DFT results

With r2SCAN+rVV10, we obtain for SrMg2P2 (P-3m1) a unit cell volume of 115.1 Å³ and a number of atoms in the cell of 5.

With r2SCAN+rVV10, we obtain for ZrPdNiGa (F4̄3m, cubic) a volume of the unit cell (Z = 4) of 242.3 Å³ and a volume per atom of 15.14 Å³.

Calculations on D03 Fe3Ga (Fm-3m) with PBE yield a volume of the unit cell (16 atoms) of 195.7 Å³.

Calculations on Sm2TmIn3Te6 (C2/m) with r2SCAN+rVV10 yield a unit cell volume of 805.7 Å³ and a number of formula units Z of 2.

With r2SCAN, we obtain for LiCe₂AgO₂Te₂ (P4̄m2, tetragonal) a unit cell volume of 172.4 Å³ and a number of formula units Z of 1.

Calculations on Li₄MgGa₂SnO₈ (C2/m, monoclinic) with r2SCAN yield a unit-cell volume (32 atoms) of 297.0 Å³.

Calculations on La2AgAuSi2 (C2/m) with PET-OMAD-S (machine-learned potential) yield a cell volume (24 atoms) of 537.9 Å³ and a volume per atom of 22.41 Å³.

Calculations on LuCl₃ (Pnma, orthorhombic) with r2SCAN+D4 yield a unit cell volume (16 atoms) of 380.5 Å³.